Simulation summary

MgHfZrPd in P4mm, no. 99 by r²SCAN+SOC → unit cell volume 79.58 Å³, number of atoms in the cell 4, volume per atom 19.90 Å³
CsCu4P3 in R-3m, no. 166 by HSE03 → unit cell volume (hexagonal axes, 24 atoms) 452.1 Å³